Calculated properties

With DFT (PBEsol), we obtain for HfTiSi2O8 (space group No. 21) a volume of the unit cell of 255.4 Å³ and a number of formula units Z of 2. Calculations on HfZrMoCu (space group F-43m) with optB88-vdW yield a volume of the unit cell (16 atoms) of 284.4 Å³. Calculations on Ag2CdSiSe3S (space group No. 1) with r2SCAN meta-GGA yield a volume of the unit cell (8 atoms) of 197.8 Å³. With DFT (PBE), we obtain for ZrTaMn (space group Imma) a volume of the unit cell (Z = 4) of 208.3 Å³.